Simulation summary

When Sn5SSe3Te (R3m) (uniaxially strained by -1.5% along [0001]) is calculated with SevenNet-l3i5 (machine-learned potential) (remark: without LO-TO splitting), the highest-frequency Γ mode without LO–TO splitting is 185 cm-1.
We ran PBEsol on LaAgSn (F-43m) (remark: without LO-TO splitting) and found that its highest-frequency Γ mode without LO–TO splitting is 139 cm-1.